Calculated properties

CuHfTiBi3 (#25) was studied in PET-OMat-S (machine-learned potential), where its conventional cell volume equals 137.6 Å³, its number of atoms in the cell equals 6 and its volume per atom equals 22.93 Å³.

Within r2SCAN+rVV10, K3NaPa2Se6 (#12) is found to have a conventional cell volume (24 atoms) of 719.8 Å³.

Li2TaNbO6 (R3) was studied in PBE, where its conventional cell volume (hexagonal axes) equals 325.5 Å³ and its number of formula units Z equals 3.

Sc5Pt2 (Ibam) was studied in r2SCAN, where its conventional cell volume (28 atoms) equals 574.0 Å³.

Tm2Ni12P7 (#174) was studied in PBE, where its conventional cell volume (Z = 1) equals 257.2 Å³.

Within r2SCAN, δ′-dititanium nitride (#141) is found to have a conventional cell volume of 150.8 Å³, a number of formula units Z of 4 and a volume per atom of 12.57 Å³.

Within PBEsol, Hf3Ti3Al6C10 (#164) is found to have a conventional cell volume (22 atoms) of 246.2 Å³.

Within rev-vdW-DF2, CsRbCd2Br6 (#225) is found to have a conventional cell volume of 1361 Å³ and a number of formula units Z of 4.

IrRu5 (P-6m2) was studied in PET-MAD-S 1.6 (machine-learned potential), where its conventional cell volume (Z = 1) equals 81.94 Å³ and its volume per atom equals 13.66 Å³.

Within r2SCAN, Cs2AgAuCl4F2 (#69) is found to have a conventional cell volume (Z = 4) of 1078 Å³.

Within HSE06, TaMo3 (Fm-3m) is found to have a conventional cell volume of 254.7 Å³ and a number of atoms in the cell of 16.

CsAsS6 (#31) was studied in r2SCAN+rVV10, where its conventional cell volume equals 458.1 Å³ and its number of formula units Z equals 2.

Within PET-OMAD-S+D3(BJ) (machine-learned potential), GaAlInP3 (#1) is found to have a conventional cell volume of 510.9 Å³ and a number of formula units Z of 4.

Hg3SeTe2 (I-4m2) was studied in r2SCAN, where its conventional cell volume (12 atoms) equals 402.7 Å³ and its volume per atom equals 33.56 Å³.

Tl2Cu2SnS4 (#72) was studied in r2SCAN, where its conventional cell volume equals 824.8 Å³, its number of atoms in the cell equals 36 and its volume per atom equals 22.91 Å³.

SbAs3O4F4 (#1) was studied in HSE06+D3(BJ), where its conventional cell volume (Z = 1) equals 204.5 Å³.

Nb3In (#123) was studied in r2SCAN+SOC, where its conventional cell volume equals 75.39 Å³, its number of atoms in the cell equals 4 and its volume per atom equals 18.85 Å³.

Zn2SnGeN4 (I-4) was studied in r2SCAN, where its conventional cell volume equals 197.9 Å³, its number of formula units Z equals 2 and its volume per atom equals 12.37 Å³.

In3AlBi4 (#6) was studied in r2SCAN, where its conventional cell volume equals 295.0 Å³ and its number of atoms in the cell equals 8.

Fe2RhSn (#216) was studied in PBE, where its conventional cell volume equals 232.3 Å³ and its number of formula units Z equals 4.

NiAg2In (P3m1) was studied in RPBE, where its conventional cell volume equals 73.23 Å³ and its number of atoms in the cell equals 4.

Within r2SCAN, InAlSb2 (#156) is found to have a conventional cell volume of 129.0 Å³ and a number of formula units Z of 1.

Within PET-OMat-S (machine-learned potential), Sc6Zn6Sn2Si (#12) is found to have a conventional cell volume of 564.0 Å³ and a number of atoms in the cell of 30.

Within LDA, wakefieldite (yttrium vanadate) is found to have a conventional cell volume (Z = 4) of 307.6 Å³.

Within r2SCAN, PbBeO3 (#167) is found to have a conventional cell volume (hexagonal axes, 30 atoms) of 339.6 Å³.

HfPtS4 (P2/m) was studied in rev-vdW-DF2, where its conventional cell volume (6 atoms) equals 121.8 Å³.

Within EAM (force field), Ni2AuCu (P4mm) is found to have a conventional cell volume (Z = 1) of 51.23 Å³.

Within r2SCAN, TiMn2Al5 (#139) is found to have a conventional cell volume (16 atoms) of 232.5 Å³.

CdZn2Te3 (P3m1) was studied in bond-order (force field), where its conventional cell volume (6 atoms) equals 176.8 Å³ and its volume per atom equals 29.47 Å³.

Within PBEsol, In2Al4N3P3 (#8) is found to have a conventional cell volume of 394.9 Å³ and a number of atoms in the cell of 24.

Ba2MnScSe5 (#36) was studied in r2SCAN+rVV10, where its conventional cell volume equals 999.4 Å³, its number of formula units Z equals 4 and its volume per atom equals 27.76 Å³.

Fr2NiH2F2 (#69) was studied in HSE06, where its conventional cell volume (28 atoms) equals 706.4 Å³ and its volume per atom equals 25.23 Å³.